Calculated properties

Task: estimate the PBEsol result for In3Ga5As8 (space group R3m).
Answer: unit-cell volume (hexagonal axes) 1187 Å³ and number of atoms in the cell 48

Q: What does r²SCAN give for Ni₂CeSrGe₄ (space group No. 38)?
A: The unit-cell volume (16 atoms) is 306.6 Å³.

Q: What does r²SCAN give for rutile SnO₂?
A: The unit cell volume is 72.52 Å³, the number of formula units Z is 2 and the volume per atom is 12.09 Å³.

Q: What does r²SCAN give for Zn₅Mg (space group No. 155)?
A: The unit cell volume (hexagonal axes, 18 atoms) is 273.7 Å³.

Q: What does r²SCAN give for BeCeB (space group No. 189)?
A: The cell volume V (9 atoms) is 133.6 Å³ and the volume per atom is 14.84 Å³.

Task: estimate the PBE+D3 result for Mn₂BaSb₂ (space group No. 139) (remark: D3 may have made this false).
Answer: unit cell volume 260.3 Å³ and number of atoms in the cell 10

Q: What does PBE give for SnSi₂O₆ (space group No. 5)?
A: The conventional cell volume is 252.2 Å³ and the number of formula units Z is 2.

Q: What does MACE-MPA-0 (machine-learned potential) give for Al₃IrLa (space group No. 107)?
A: The conventional cell volume is 204.3 Å³ and the number of atoms in the cell is 10.

Task: estimate the r²SCAN result for B2 AlPd (space group No. 221).
Answer: conventional cell volume (2 atoms) 28.44 Å³

Task: estimate the RPBE result for KBaB5O9 (space group P21/c).
Answer: volume of the unit cell 875.5 Å³, number of atoms in the cell 64 and volume per atom 13.68 Å³

Q: What does r²SCAN give for Mg₆Ge₂Si (space group No. 71)?
A: The unit cell volume is 385.4 Å³ and the number of atoms in the cell is 18.

Task: estimate the r²SCAN result for Pt₉Nd₈Sb₇ (space group No. 216).
Answer: cell volume V 2424 Å³ and number of atoms in the cell 96